When Y4GeSbSe2 (P2/m) is calculated with r2SCAN+rVV10, the interband part of Im ε(ω) at a photon energy of 0.5 eV is 2.5, the interband part of Im ε(ω) at a photon energy of 0.75 eV is 0.52, the interband part of Im ε(ω) at a photon energy of 1 eV is 1.2, the interband part of Im ε(ω) at a photon energy of 1.25 eV is 4.6, the interband part of Im ε(ω) at a photon energy of 1.5 eV is 7.1 and the interband part of Im ε(ω) at a photon energy of 2 eV is 9.2.